DFT results

trigonal Ba6N3I2Cl [P-3m1]; r2SCAN+rVV10 shifted to the HSE06 gap; refractive index at long wavelengths: 2.26; electronic permittivity: 5.10; refractive index at 589 nm: 2.45; birefringence at long wavelengths: 0.008; birefringence at 589 nm: 0.022; onset of direct absorption at 1 per μm: 2.42 eV